## monoclinic CsGa2P5O16 in #7
r²SCAN results
unit cell volume: 654.7 Å³
number of formula units Z: 2
volume per atom: 13.64 Å³